Simulation summary

* C26H8F2N4S4 in P-1: r²SCAN+rVV10 shifted to the HSE06 gap efficiency of an ideal solar cell 0.5 μm thick by direct absorption 21.7 %